Simulation summary

Crystal; Symmetry; Case; Theory; Constringence including spin-orbit effects
Cs2NaIrF6; Fm-3m; gap: G0W0, wavelength: 589, thickness: 500; an independent-particle absorption spectrum with spin-orbit coupling (PBE, with G0W0's shift); 104.5